Computed values

## Sn4SSe3 (Pm)
rev-vdW-DF2 results
volume of the conventional unit cell (8 atoms): 212.8 Å³